DFT results

| compound | space group | case | method | remark | result | experimental value |
|---|---|---|---|---|---|---|
| MnFeCoSn | Pmmm | - | DFT-HSE06 | doubtful: it relaxed to a cell whose proportions differ from the given one's by over 8% | lowest zone-center optical phonon frequency (negative if imaginary) 127.1 cm^-1 | - |
| Br6 Na2 Pb1 Sr1 | R3 | - | DFT-r2SCAN | - | lowest zone-center optical phonon frequency (negative if imaginary) 44.32 cm^-1 | - |
| fluorite-type platinum dialuminide | Fm-3m | +1.2% uniaxial strain along [111] | DFT-r2SCAN | - | lowest zone-center optical phonon frequency (negative if imaginary) 232.0 cm^-1 | - |
| Al3 Au1 Ge2 Y3 | P-62m | - | DFT-PBEsol | - | lowest zone-center optical phonon frequency (negative if imaginary) 71.09 cm^-1; e-ph resistivity at 300 K (I ∥ ab) 65.10 μΩ-cm; 300 K lattice-scattering resistivity along c 132.3 μΩ-cm; λe-ph 0.759; electronic mean free path at T = 300 K 3.071 nm | - |
| S6 Se1 Zn7 | R3m | - | Stillinger-Weber (force field) | - | lowest zone-center optical phonon frequency (negative if imaginary) 33.24 cm^-1 | - |
| PdS2Cl6 | P-1 | at 3 GPa | rVV10 | - | lowest zone-center optical phonon frequency (negative if imaginary) 65.16 cm^-1 | - |
| Cu1 Nb1 Ru1 Ta1 | P2/m | - | DFT-HSE06 | - | lowest zone-center optical phonon frequency (negative if imaginary) 111.4 cm^-1 | - |
| Rb2K2Sr3CaBi4 | Fmm2 | - | DFT-PBEsol | - | lowest zone-center optical phonon frequency (negative if imaginary) 31.61 cm^-1 | - |
| wurtzite InSb | P63mc | -3% biaxial strain in the (0001) plane | PET-OMAD-S (machine-learned potential) | - | lowest zone-center optical phonon frequency (negative if imaginary) 29.75 cm^-1; average κL at 300 K 7.505 W/m·K; lattice thermal conductivity perpendicular to the c axis at 300 K 6.702 W/m·K; lattice thermal conductivity κL along c at 300 K 9.110 W/m·K; average κL at 300 K (isotopically pure) 7.531 W/m·K | InSb (F-43m): thermal conductivity = 0.16 W/(cm K) (300 K, lattice part, n-type); unstrained InSb (sphalerite, F-43m): thermal conductivity = 16 W/(m K) (300 K) |
| LiScSn2O6 | R3 | -2.4% uniaxial strain along [0001] | DFT-r2SCAN | - | lowest zone-center optical phonon frequency (negative if imaginary) 182.4 cm^-1 | - |
| La3Mn2O7 | I4/mmm | - | CHGNet 0.3.0 (machine-learned potential) | - | lowest zone-center optical phonon frequency (negative if imaginary) -191.0 cm^-1 | - |
| Al3 As3 Ga2 Sb2 | Imm2 | - | DFT-HSE06 | - | lowest zone-center optical phonon frequency (negative if imaginary) 55.40 cm^-1 | - |
| Cl6 In1 Li2 Na1 | R3 | -2.4% biaxial strain in the (10-10) plane, other dimensions held | PET-OMat-S (machine-learned potential) | - | lowest zone-center optical phonon frequency (negative if imaginary) 84.87 cm^-1 | - |
| Cd1 O3 Sr2 | I4/mmm | - | DFT-r2SCAN | - | lowest zone-center optical phonon frequency (negative if imaginary) 52.25 cm^-1 | - |
| solid hydrogen peroxide (HO) | - | - | r2SCAN+D3(BJ) | - | lowest zone-center optical phonon frequency (negative if imaginary) 96.83 cm^-1 | - |
| Al1 Cr1 F6 | R-3 | - | DFT-PBEsol | - | lowest zone-center optical phonon frequency (negative if imaginary) 122.4 cm^-1 | - |